At the r²SCAN level, Na3Pr(BO3)2 [No. 14] shows an elastic stiffness constant C44 of 33.7 GPa, an elastic stiffness constant C55 of 26.4 GPa, an elastic stiffness constant C66 of 19.1 GPa, an elastic stiffness constant C15 of -14.6 GPa, an elastic stiffness constant C25 of -4.4 GPa and an elastic stiffness constant C35 of -7.2 GPa.

According to r2SCAN+rVV10, yttrium copper scandium telluride (YCu2ScTe4) [No. 10] has an elastic stiffness constant C44 of 28.2 GPa, an elastic stiffness constant C55 of 22.7 GPa, an elastic stiffness constant C66 of 26.4 GPa, an elastic stiffness constant C15 of 4.6 GPa, an elastic stiffness constant C25 of 10.5 GPa and an elastic stiffness constant C35 of -4.8 GPa.

According to r²SCAN, the Cr-Pd-Sn compound Cr2Pd9Sn [No. 123] has an elastic stiffness constant C11 of 207 GPa, an elastic stiffness constant C12 of 146 GPa, an elastic stiffness constant C13 of 151 GPa, an elastic stiffness constant C33 of 204 GPa, an elastic stiffness constant C44 of 84.3 GPa and an elastic stiffness constant C66 of 79.2 GPa.

At the r²SCAN level, calcium platinum germanide (Ca2Pt2Ge) [No. 15] shows an elastic stiffness constant C11 of 167 GPa, an elastic stiffness constant C12 of 64.9 GPa, an elastic stiffness constant C13 of 66.6 GPa, an elastic stiffness constant C22 of 113 GPa, an elastic stiffness constant C23 of 57.4 GPa and an elastic stiffness constant C33 of 127 GPa.

According to r²SCAN, Sr5Sn3 [I4/mcm] has an elastic stiffness constant C11 of 59.9 GPa, an elastic stiffness constant C12 of 17.8 GPa, an elastic stiffness constant C13 of 17.4 GPa, an elastic stiffness constant C33 of 39.8 GPa, an elastic stiffness constant C44 of 20.5 GPa and an elastic stiffness constant C66 of 30.4 GPa.

According to r2SCAN+U, MgGe2VO6 [No. 14] has an elastic stiffness constant C44 of 57.5 GPa, an elastic stiffness constant C55 of 65.0 GPa, an elastic stiffness constant C66 of 61.7 GPa, an elastic stiffness constant C15 of -5.0 GPa, an elastic stiffness constant C25 of 6.5 GPa and an elastic stiffness constant C35 of -13.0 GPa.

At the r²SCAN level, titanium nickel arsenide (Ti2Ni9As) [No. 123] shows an elastic stiffness constant C11 of 311 GPa, an elastic stiffness constant C12 of 159 GPa, an elastic stiffness constant C13 of 162 GPa, an elastic stiffness constant C33 of 298 GPa, an elastic stiffness constant C44 of 116 GPa and an elastic stiffness constant C66 of 124 GPa.

According to r2SCAN+rVV10, C13H11BrO2 [No. 4] has an elastic stiffness constant C11 of 23.2 GPa, an elastic stiffness constant C12 of 6.2 GPa, an elastic stiffness constant C13 of 12.8 GPa, an elastic stiffness constant C22 of 18.6 GPa, an elastic stiffness constant C23 of 6.7 GPa and an elastic stiffness constant C33 of 37.5 GPa.

According to r2SCAN+rVV10, C18H46Cl2N2O2Si2 [No. 2] has an elastic stiffness constant C44 of 10.1 GPa, an elastic stiffness constant C55 of 4.8 GPa, an elastic stiffness constant C66 of 4.2 GPa, an elastic stiffness constant C14 of -1.6 GPa, an elastic stiffness constant C15 of 0.8 GPa and an elastic stiffness constant C16 of 0.4 GPa.

At the r2SCAN+U level, BiMgCrO5 [P21/c] shows an elastic stiffness constant C11 of 114 GPa, an elastic stiffness constant C12 of 41.0 GPa, an elastic stiffness constant C13 of 36.8 GPa, an elastic stiffness constant C22 of 157 GPa, an elastic stiffness constant C23 of 55.7 GPa and an elastic stiffness constant C33 of 116 GPa.

At the r²SCAN level, La6Si7Br3 [No. 59] shows an elastic stiffness constant C11 of 99.2 GPa, an elastic stiffness constant C12 of 39.5 GPa, an elastic stiffness constant C13 of 39.3 GPa, an elastic stiffness constant C22 of 98.9 GPa, an elastic stiffness constant C23 of 37.9 GPa and an elastic stiffness constant C33 of 110 GPa.

At the r2SCAN+rVV10 level, C14H9IN2 [No. 2] shows an elastic stiffness constant C44 of 9.1 GPa, an elastic stiffness constant C55 of 4.9 GPa, an elastic stiffness constant C66 of 3.4 GPa, an elastic stiffness constant C14 of 0.6 GPa, an elastic stiffness constant C15 of 0.0 GPa and an elastic stiffness constant C16 of 0.0 GPa.

According to r²SCAN, the Ni-Rh-Cu-In compound NiRhCuIn [No. 216] has an elastic stiffness constant C11 of 206 GPa, an elastic stiffness constant C12 of 158 GPa and an elastic stiffness constant C44 of 90.5 GPa.

At the r²SCAN level, LiAl(CN2)2 [No. 60] shows an elastic stiffness constant C44 of 52.9 GPa, an elastic stiffness constant C55 of 24.7 GPa and an elastic stiffness constant C66 of 22.6 GPa.

At the r²SCAN level, Na2Mg2RuH8 [Pbam] shows an elastic stiffness constant C11 of 73.3 GPa, an elastic stiffness constant C12 of 22.6 GPa, an elastic stiffness constant C13 of 15.0 GPa, an elastic stiffness constant C22 of 80.9 GPa, an elastic stiffness constant C23 of 26.8 GPa and an elastic stiffness constant C33 of 122 GPa.

According to r²SCAN, Sr2Cu3O5 [Cmmm] has an elastic stiffness constant C11 of 282 GPa, an elastic stiffness constant C12 of 139 GPa, an elastic stiffness constant C13 of 38.5 GPa, an elastic stiffness constant C22 of 292 GPa, an elastic stiffness constant C23 of 45.0 GPa and an elastic stiffness constant C33 of 138 GPa.